- 2H beta-GaSe, 2D slab, 2 layers: LDA cleavage energy 0.1 J/m²
- MoSSe in P-3m1, sheet, 2 layers: PET-MAD-S 1.6+D3(BJ) (machine-learned potential) cleavage energy 0.5 J/m²
- TaMoS2Te2 in Cm, sheet, 2 layers: PBE+D3(BJ) cleavage energy 0.6 J/m²
- Ga2SeS in Cm, sheet, 4 layers: PET-OMat-S+D3(BJ) (machine-learned potential) cleavage energy 0.3 J/m²
- tetradymite Bi<sub>2</sub>STe<sub>2</sub>, 2D slab, 2 layers: r2SCAN+D3(BJ) cleavage energy 0.3 J/m²
- Cl<sub>4</sub>Cr<sub>3</sub>InO<sub>4</sub> in Fmm2, no. 42, 2D slab, 1 layer: rev-vdW-DF2 cleavage energy 0.2 J/m²
- Si2AsP in Cm, sheet, 1 layer: PBE+D3(BJ) (remark: doubtful) cleavage energy 0.4 J/m²
- Sb<sub>2</sub>SnTe<sub>4</sub> in R-3m, no. 166, 2D slab, 2 layers: LDA cleavage energy 0.3 J/m²
- 2H-MoTe2 in P63/mmc, sheet, 1 layer: rev-vdW-DF2 cleavage energy 0.4 J/m²
- NbSe<sub>2</sub> in P6<sub>3</sub>/mmc, no. 194, 2D slab, 1 layer: PBE+D3(BJ) cleavage energy 0.6 J/m²
- graphite (C) in P6<sub>3</sub>/mmc, no. 194, 2D slab, 2 layers: LDA (remark: doubtful) cleavage energy 0.2 J/m²
- ordered NiS<sub>0.5</sub>Se<sub>0.5</sub> in P4mm, no. 99, 2D slab, 1 layer: rev-vdW-DF2 (remark: doubtful) cleavage energy 0.5 J/m²
- SbAsP2 in P1, sheet, 2 layers: PBE+D3(BJ) cleavage energy 0.7 J/m²
- MoPBr in R3m, sheet, 2 layers: PBE+D3(BJ) cleavage energy 1.1 J/m²
- ordered Zr<sub>0.5</sub>Ti<sub>0.5</sub>Te<sub>2</sub> in P2/m, no. 10, 2D slab, 2 layers: LDA cleavage energy 0.3 J/m²
- C<sub>2</sub>FeN<sub>2</sub>S<sub>2</sub> in C2/m, no. 12, 2D slab, 1 layer: rev-vdW-DF2 cleavage energy 0.2 J/m²
- Mo<sub>3</sub>S<sub>4</sub>Se<sub>2</sub> in Cm, no. 8, 2D slab, 2 layers: PET-OMAD-S+D3(BJ) (machine-learned potential) cleavage energy 0.9 J/m²
- ClNZn<sub>2</sub> in P3m1, no. 156, 2D slab, 1 layer: PBE+D3(BJ) cleavage energy 0.3 J/m²
- CuO<sub>2</sub>Sn in P4mm, no. 99, 2D slab, 1 layer: PBE+D3(BJ) (remark: doubtful) cleavage energy 0.4 J/m²
- H<sub>6</sub>Na<sub>2</sub>O<sub>6</sub>Sn in R-3, no. 148, 2D slab, 1 layer: PET-OMat-S+D3(BJ) (machine-learned potential) cleavage energy 0.6 J/m²
- ordered W<sub>0.5</sub>Mo<sub>0.5</sub>Te<sub>2</sub> in Cm, no. 8, 2D slab, 2 layers: PBE+D3(BJ) cleavage energy 0.6 J/m²
- ordered InSe<sub>0.5</sub>S<sub>0.5</sub> in P3m1, no. 156, 2D slab, 2 layers: PBE+D3(BJ) cleavage energy 0.3 J/m²
- CdTeMoO6 in P-421m, sheet, 2 layers: PET-OMat-S+D3(BJ) (machine-learned potential) cleavage energy 0.5 J/m²
- MgO<sub>6</sub>Sn<sub>5</sub> in Pmm2, no. 25, 2D slab, 2 layers: PBE+D3(BJ) cleavage energy 0.5 J/m²